We ran DFT (r2SCAN) on AlGaIr₂ in P4/mmm and found that its magnetic moment per formula unit is 0.00 μB.
When MoMnNaN₃ in Cc is calculated with hybrid DFT (HSE06), the magnetic moment per formula unit is 0.00 μB.
We ran DFT (r2SCAN) on Cr₄AlSe₈ in F4̄3m and found that its magnetic moment per formula unit is 11.00 μB.
When TcHg₂I₈ in C2/m is calculated with r²SCAN+rVV10, the magnetic moment per formula unit is 0.00 μB.